Calculated properties

Calculations on BaSrAuGe2Si (Fmmm, orthorhombic) with r2SCAN meta-GGA yield a germanium 4p occupation number per atom of 3.4, a centroid of the occupied Ge 4p PDOS (EF = 0) of -2.97 eV, a silicon 3p occupation number per atom of 3.4 and a centroid of the occupied Si 3p PDOS (EF = 0) of -3.00 eV.
Calculations on BaSr3Pd (Cmmm, orthorhombic) with r²SCAN+rVV10 yield a Ba 5d partial density of states at the Fermi level per eV per Ba atom of 0.81, a Sr 4d partial density of states at the Fermi level per eV per Sr atom of 0.52 and a Pd 4d partial density of states at the Fermi level per eV per Pd atom of 0.037.